DFT results

We ran HSE06 hybrid DFT on D019 SnMn₃ and found that its lowest zone-center optical phonon frequency (negative if imaginary) is 96.51 cm^-1.

When Li on Sr's site in K2SrP4O12 in I-4 is calculated with r2SCAN with HSE06 band edges (remark: further charges may be stable), the (0/1-) thermodynamic transition level above the valence band edge is 2.15 eV and the (0/1-) thermodynamic transition level below the conduction band edge is 5.50 eV.

We ran r2SCAN meta-GGA on monoclinic VTaMg₄As₆ in Cm and found that its lowest zone-center optical phonon frequency (negative if imaginary) is 45.95 cm^-1.

When orthorhombic WO₃ in Cmcm is calculated with r2SCAN meta-GGA (remark: has imaginary modes), the most negative phonon frequency is -56 cm^-1, the maximum phonon frequency is 1088 cm^-1 and the highest zone-centre LO frequency is 1013 cm^-1.

When P-3m1 HfTe2(0001) on P21/m Bi2In4S9(101) is calculated with r2SCAN+rVV10, the shortest interatomic distance across the interface is 3.36 Å and the interface dipole is -0.23 eV.

We ran r2SCAN meta-GGA on Sr3Ca12Y in P4/mmm and found that its Sr 4d partial density of states at the Fermi level per eV per Sr atom is 1.10, its Ca 3d partial density of states at the Fermi level per eV per Ca atom is 0.64 and its Y 4d partial density of states at the Fermi level per eV per Y atom is 1.38.

When orthorhombic AuTm in Cmcm is calculated with r2SCAN meta-GGA, the elastic constant C11 is 119 GPa, the elastic constant C12 is 70.0 GPa, the elastic constant C13 is 76.0 GPa, the elastic constant C22 is 157 GPa, the elastic constant C23 is 90.1 GPa and the elastic constant C33 is 143 GPa.

When rhombohedral TaSr₃LiO₆ in R-3c is calculated with r2SCAN meta-GGA, the maximum phonon frequency is 754 cm^-1, the phonon band centre is 283 cm^-1, the Debye temp. (from avg. phonon frequency) is 543 K, the largest frequency gap in the phonon band structure is 70 cm^-1, the zero-point vibrational energy is 52.6 meV atom⁻¹ and the specific isochoric heat capacity cv at T = 298 K is 0.418 J g⁻¹ K⁻¹.

We ran r2SCAN meta-GGA on Sr2Au4In3Sn in P-4m2 and found that its spectral position of the reflectivity minimum is 400 nm and its reflectivity at the dip is 44 %.

When O-site N (NO) in monoclinic SmI₃O₉ in P2₁/c (at (0.36, 0.66, 0.05) on a 4e lattice site) is calculated with r2SCAN with HSE06 band edges, the unpaired-electron count n_unp at a net charge of +3 is 0.00, the unpaired-electron count n_unp at a net charge of +2 is 1, the unpaired-electron count n_unp at a net charge of +1 is 0.00, the unpaired-electron count n_unp at a net charge of 0 is 1 and the unpaired-electron count n_unp at a net charge of -1 is 0.00.

We ran HSE06 hybrid DFT on tetragonal ordered Ba₀.₅Sr₀.₅MgF₄ in I-4 and found that its computed direct gap Eg^dir is 8.91 eV and its computed band gap including spin-orbit coupling is 8.86 eV.

When triclinic V₄P₇O₂₄ in P-1 is calculated with r2SCAN+U, the elastic constant C24 is -1.1 GPa, the elastic constant C25 is -0.5 GPa, the elastic constant C26 is -5.8 GPa, the elastic constant C34 is 18.5 GPa, the elastic constant C35 is 6.8 GPa and the elastic constant C36 is 7.9 GPa.